DFT results

We ran r2SCAN+rVV10 on Ca(111) with an Yb(111) overlayer, lattice match 2 and found that its ideal work of separation (W_sep) is 1.18 J/m^2, its shortest interatomic distance across the interface is 3.86 angstrom and its CPD is -0.366 eV. We ran r2SCAN+rVV10 on I4/mmm WSi2(001) on P-3m1 HfS2(0001) (remark: this method failed a lab check: work of separation) and found that its ideal work of separation (W_sep) is 0.77 J/m^2. When Fm-3m Al(111) on C2/c SrGeO3(10-1) is calculated with r2SCAN+rVV10 (remark: this method failed a lab check: work of separation), the ideal work of separation (W_sep) is 0.703 J/m^2. We ran r2SCAN+rVV10 on KCl(001) with an Ag(111) overlayer (remark: this method failed a lab check: a work of adhesion's change between two substrates) and found that its separation work is 0.360 J/m^2, its adhesion energy W_ad (capped at twice the metal's surface energy) is 0.356 J/m^2 and its equilibrium wetting angle θ_eq is 135 degrees. We ran r2SCAN+rVV10 on tetragonal ZrO2(001) with a MgAg(100) overlayer (remark: this method failed a lab check: work of separation) and found that its ideal work of separation (W_sep) is 1.20 J/m^2. We ran r2SCAN+rVV10 on R-3m Sb2Te2Se(0001) on Ama2 Sr2GeSe4(100) and found that its ideal work of separation (W_sep) is 0.30 J/m^2, its shortest interatomic distance across the interface is 3.25 angstrom and its dipole potential step across the interface is 0.31 eV. When Ag(111) on Ti-ended PbTiO3(100) (tetragonal perovskite structure) is calculated with r2SCAN+rVV10 (remark: this method failed a lab check: a work of adhesion's change between two substrates), the separation work is 0.81 J/m^2, the adhesion energy W_ad (capped at twice the metal's surface energy) is 0.81 J/m^2 and the equilibrium wetting angle θ_eq is 110 degrees. When GeSe(001) with an AlSb(110) overlayer is calculated with r2SCAN+rVV10, the ideal work of separation (W_sep) is 0.453 J/m^2, the shortest interatomic distance across the interface is 2.52 angstrom and the dipole potential step across the interface is 0.270 eV. When TaN-terminated ε-TaN-type TaN(11−21) with a Mo(110) overlayer is calculated with r2SCAN+rVV10, the separation work is 3.63 J/m^2, the adhesion energy W_ad (capped at twice the metal's surface energy) is 3.63 J/m^2, the equilibrium wetting angle θ_eq is 85.6 degrees and the interfacial spacing d is 2.02 angstrom. When BL CoPtTe4 is calculated with r2SCAN+rVV10 (remark: this method failed a lab check: work of separation), the work of adhesion (W_ad) is 0.704 J/m^2. When R-3m LiPb(11-20) on Pm-3m KZnF3(110), fit 2 is calculated with r2SCAN+rVV10 (remark: this method failed a lab check: work of separation), the ideal work of separation (W_sep) is 0.689 J/m^2. We ran r2SCAN+rVV10 on MgSb2O6(100) with an InGaSb2(100) [zincblende (110)] overlayer and found that its ideal work of separation (W_sep) is 0.98 J/m^2, its shortest interatomic distance across the interface is 1.89 angstrom and its dipole potential step across the interface is -1.47 eV. When Ca4Sb2O(001) with an AuBr(001) overlayer is calculated with r2SCAN+rVV10, the ideal work of separation (W_sep) is 0.30 J/m^2, the shortest interatomic distance across the interface is 3.18 angstrom and the dipole potential step across the interface is 0.28 eV. We ran r2SCAN+rVV10 on KTaO3(110) with an Au(001) overlayer (remark: this method failed a lab check: a work of adhesion's change between two substrates) and found that its separation work is 0.650 J/m^2, its adhesion energy W_ad (capped at twice the metal's surface energy) is 0.652 J/m^2 and its equilibrium wetting angle θ_eq is 122 degrees. We ran r2SCAN+rVV10 on P-3m1 PtSe2(0001) on Im-3m V(110), fit 2 and found that its ideal work of separation (W_sep) is 2.46 J/m^2, its shortest interatomic distance across the interface is 2.38 angstrom and its CPD is 0.0291 eV. When AgCuS(100) with a Cu2CdSiSe4(010) overlayer is calculated with r2SCAN+rVV10, the ideal work of separation (W_sep) is 0.473 J/m^2, the shortest interatomic distance across the interface is 2.31 angstrom and the dipole potential step across the interface is -0.257 eV. We ran r2SCAN+rVV10 on β-silicon nitride-type Si3N4(0001) with a Fe(110) overlayer (remark: this method failed its lab check) and found that its separation work is 2.81 J/m^2, its adhesion energy W_ad (capped at twice the metal's surface energy) is 2.81 J/m^2 and its equilibrium wetting angle θ_eq is 91 degrees. When Im-3m W(110) on P21/c Ca3WO6(010) is calculated with r2SCAN+rVV10 (remark: this method failed a lab check: work of separation), the ideal work of separation (W_sep) is 2.11 J/m^2. We ran r2SCAN+rVV10 on YCrO3(001) with an Al(111) overlayer (remark: this method failed a lab check: work of separation) and found that its ideal work of separation (W_sep) is 1.89 J/m^2. We ran r2SCAN+rVV10 on Fm-3m LiI(110) on I-42m Cu2HgSiTe4(110), fit 3 and found that its ideal work of separation (W_sep) is 0.424 J/m^2, its shortest interatomic distance across the interface is 2.53 angstrom and its dipole potential step across the interface is -0.173 eV. When BaSnO3(100) with a CsH(100) overlayer is calculated with r2SCAN+rVV10, the ideal work of separation (W_sep) is 1.65 J/m^2, the shortest interatomic distance across the interface is 1.82 angstrom and the dipole potential step across the interface is -2.94 eV. We ran r2SCAN+rVV10 on CuAlS2(101) with a hexagonal MoTe2(0001) overlayer and found that its ideal work of separation (W_sep) is 0.27 J/m^2, its shortest interatomic distance across the interface is 2.64 angstrom and its dipole potential step across the interface is -0.44 eV. We ran r2SCAN+rVV10 on MgAu(110) with a TiSi2(010) [Cmcm] overlayer and found that its ideal work of separation (W_sep) is 2.13 J/m^2, its shortest interatomic distance across the interface is 2.49 angstrom and its CPD is -0.28 eV. We ran r2SCAN+rVV10 on SrO(100) with a ZrS(001) overlayer, lattice match 2 (remark: this method failed a lab check: work of separation) and found that its ideal work of separation (W_sep) is 0.433 J/m^2.